r²SCAN+rVV10 gives BiNiSe in P3m1 a wavelength (dip in reflectance) of 690 nm and a reflectance (dip in reflectance) of 53 %. r2SCAN gives Sr2Au3Al in Pmm2 a wavelength (dip in reflectance) of 570 nm and a reflectance (dip in reflectance) of 46 %. r2SCAN predicts that TbRu3B2 in P6/mmm has a wavelength (dip in reflectance) of 520 nm and a reflectance (dip in reflectance) of 42 %. r2SCAN gives Sr3Mg7Ga4 in C2/m a wavelength (dip in reflectance) of 570 nm and a reflectance (dip in reflectance) of 57 %.